Q: What does r2SCAN give for monoclinic Ca₃NiGe₃ [C2/m]?
A: The shear modulus is 39.2 GPa, the Young's modulus is 96.6 GPa, the Poisson ratio is 0.23, the density is 4.33 g/cm³, the hydrostatic bulk modulus is 59.6 GPa and the universal anisotropy index is 0.25.

Q: What does r2SCAN give for orthorhombic VNi₅Pt₆ [Cmmm]?
A: The plasma frequency is 4.41 eV, the rms Fermi velocity is 3.46 ×10⁵ m/s, the resistivity times mean free path is 10.3 ×10⁻¹⁶ Ω m², the lowest plasma frequency is 4.14 eV, the highest plasma frequency is 4.57 eV and the resistivity times mean free path along best axis is 9.62 ×10⁻¹⁶ Ω m².

Task: estimate the r2SCAN+rVV10 result for rhombohedral Ba₃SmInS₆ [R3̄c].
Answer: formation energy -2.14 eV per atom

Task: estimate the r2SCAN+SOC result for holes in the valence band of triclinic lanthanum disilicate [P1] (remark: The holes are so heavy that they may hop rather than move in bands, which the calculation assumes).
Answer: Seebeck coefficient at 900 K (doping 1e+18 per cm³) 806 μV/K, Seebeck coefficient at 900 K (doping 1e+19 per cm³) 607 μV/K, Seebeck coefficient at 900 K (doping 1e+20 per cm³) 409 μV/K and Seebeck coefficient at 900 K (doping 1e+21 per cm³) 211 μV/K

Q: What does r2SCAN give for AlB5Sb5As [Pm]?
A: The lowest optical phonon at the zone centre (negative if imaginary) is 77.55 cm⁻¹.

Task: estimate the r2SCAN+U+rVV10 result for triclinic C₇H₁₁NNiO₈ [P1̄].
Answer: formation energy -0.77 eV per atom

Task: estimate the r2SCAN result for anduoite (ruthenium diarsenide).
Answer: highest phonon frequency 311 cm-1, highest longitudinal phonon frequency at gamma 311 cm-1, mean phonon frequency 209 cm-1, Debye temperature of the mean phonon frequency 401 K, widest phonon gap 0 cm-1 and zero point energy 38.9 meV/atom

Q: What does r2SCAN give for tetragonal strontium nickel molybdate?
A: The density is 5.84 g/cm³, the energy above competing phases is -28 meV/atom and the cohesive energy is 5.61 eV/atom.

Q: What does r2SCAN+U give for monoclinic CsK₂WF₆ [P2₁/c]?
A: The quadrupole coupling size (K) is 2.71 MHz, the highest NQR line (K) is 1.48 MHz, the field gradient Vzz (W) is -5.68 ×10²¹ V/m² and the field gradient's asymmetry (W) is 0.48.

Q: What does r2SCAN give for tetragonal Y₃Ag₂ [I4/mmm]?
A: The plasma frequency is 3.13 eV, the rms Fermi velocity is 4.02 ×10⁵ m/s, the resistivity times mean free path is 21.6 ×10⁻¹⁶ Ω m², the lowest plasma frequency is 0.99 eV, the highest plasma frequency is 3.77 eV and the resistivity times mean free path along best axis is 15.1 ×10⁻¹⁶ Ω m².

Q: What does r2SCAN give for tetragonal Cu₆Ag [I4/mmm]?
A: The states at the Fermi level per eV per atom of its element (Cu 3d) is 0.094 and the states at the Fermi level per eV per atom of its element (Ag 4d) is 0.050.

Q: What does r2SCAN+rVV10 give for orthorhombic BaSiN₂ [Cmce]?
A: The lattice thermal conductivity along a at 300 K by the Boltzmann equation in r2SCAN is 10.58 W/(m K), the lattice thermal conductivity along b at 300 K by the Boltzmann equation in r2SCAN is 4.76 W/(m K), the lattice thermal conductivity along c at 300 K by the Boltzmann equation in r2SCAN is 10.19 W/(m K), the free path beyond which half of the heat is carried at 300 K by the Boltzmann equation in r2SCAN is 37.7 nm, the mean lattice thermal conductivity with one isotope of each element at 300 K by the Boltzmann equation in r2SCAN is 8.57 W/(m K) and the share of the heat-carrying phonons' scattering that is by four-phonon collisions at 300 K by the Boltzmann equation in r2SCAN is 4.8 %.

Q: What does r2SCAN give for monoclinic K₃Y₂LuTe₆ [C2/m]?
A: The formation energy is -1.65 eV per atom.

Task: estimate the r2SCAN result for orthorhombic TaRuB [Pbam].
Answer: elastic constant (C11) 508 GPa, elastic constant (C12) 144 GPa, elastic constant (C13) 275 GPa, elastic constant (C22) 500 GPa, elastic constant (C23) 281 GPa and elastic constant (C33) 347 GPa

Q: What does r2SCAN+rVV10 with HSE06 band edges give for substitutional fluorine on the sulfur site in rhombohedral CdInPS [R3m] (in the growth regime where the defect forms most readily)?
A: The formation energy with Fermi level at valence band top (charge +1) is -0.01 eV and the formation energy with Fermi level at valence band top (charge -1) is 2.73 eV.

Q: What does r2SCAN+rVV10 give for triclinic Ag₃Cd₃Ga₁₁Te₂₀ [P1]?
A: The formation energy is -0.36 eV per atom.